We ran r²SCAN+rVV10 on Y2CuTe [Cmcm] and found that its density of states at the Fermi energy including spin-orbit interaction is 0.45 per eV per atom.
We ran r2SCAN meta-GGA on LaPdSn2 [P21/m] and found that its density of states at the Fermi energy including spin-orbit interaction is 0.40 per eV per atom.
We ran r2SCAN meta-GGA on NiRuIr2 [P4/mmm] and found that its density of states at the Fermi energy including spin-orbit interaction is 1.19 per eV per atom and its spin-orbit-corrected cohesive energy E_coh is 5.87 eV atom⁻¹.
We ran r2SCAN meta-GGA on Sc8IrAg2 [C2/m] and found that its density of states at the Fermi energy including spin-orbit interaction is 0.45 per eV per atom.
We ran r²SCAN+rVV10 on BiMnIn2Se6 [C2/c] and found that its density of states at the Fermi energy including spin-orbit interaction is 0.14 per eV per atom.
When MnSbS2 [R-3m] is calculated with r2SCAN meta-GGA, the density of states at the Fermi energy including spin-orbit interaction is 0.47 per eV per atom.
When Y3AsTe2 [P-3m1] is calculated with r²SCAN+rVV10, the density of states at the Fermi energy including spin-orbit interaction is 0.43 per eV per atom.
When Tl3Cr2USe6 [C2/m] is calculated with r²SCAN+rVV10, the density of states at the Fermi energy including spin-orbit interaction is 0.36 per eV per atom.